Computed values

Compound, Symmetry, Case, Functional, Remark, Result
(101)-oriented orthorhombic BrN2Nd3Se surface, "Pnma, No. 62", -, r2SCAN+D4, -, surface energy 0.59 J/m2
La10Si17, Imm2, -, DFT (r2SCAN), -, enthalpy of formation -0.75 eV/atom
P63/mmc Zr(10-11) on I41/amd HfSiO4(100), -, -, r2SCAN+rVV10 with HSE06 band edges, this method failed a lab check: a barrier's change between two metals on one substrate, n-SBH 1.84 eV; p-SBH 5.45 eV
tetragonal Rh3VZn2, "P4/mmm, No. 123", -, DFT (r2SCAN), -, logarithmic volume derivative of the magnetic moment 2.28; incompressibility K 208 GPa
orthorhombic CrNi2Rh3, "Cmmm, No. 65", -, DFT (r2SCAN), -, magnetic moment on the chromium atom -2.59 Bohr magnetons
orthorhombic CNbV2, "Cmcm, No. 63", -, DFT (r2SCAN), -, volume 11.8 Å^3/atom
Ba3In2PaO9, P-3m1, -, DFT (r2SCAN), -, magnetization 0.049 T; spin polarization at the Fermi level -83 %
monoclinic Au6MnSn, "C2/m, No. 12", -, DFT (r2SCAN), -, N(EF) 0.30 per eV per atom
melt-quenched amorphous Ga3InTe6, -, -, r2SCAN+rVV10, a learned potential made the glass, ρ 5.443 g/cm^3; Young's modulus 29.5 GPa; mean coordination 3.24; average bond distance 2.721 Å; formation energy relative to the pure elements -0.303 eV/atom
rhombohedral B2GaO6Sc, "R-3, No. 148", valence-band holes, r2SCAN with spin–orbit coupling, -, thermopower at 900 K for a doping level of 1e+18 cm⁻³ 876 uV/K; thermopower at 900 K for a doping level of 1e+19 cm⁻³ 677 uV/K; thermopower at 900 K for a doping level of 1e+20 cm⁻³ 479 uV/K; thermopower at 900 K for a doping level of 1e+21 cm⁻³ 282 uV/K
ZrCuSiAs-type AsLaMnO, -, -, r2SCAN with spin–orbit coupling, -, magnetic anisotropy energy density 0.36 MJ/m³; anisotropy energy E_ani 0.17 meV per magnetic atom
tetragonal HfNTiZr2, "P4/mmm, No. 123", -, DFT (r2SCAN), -, zz component of the N electric-field-gradient tensor in its principal axis system -0.69 ×10²¹ V/m²; asymmetry parameter η of the N EFG tensor 0.00; absolute value of the nuclear quadrupole coupling constant of nitrogen 0.342 MHz; highest N NQR frequency 0.257 MHz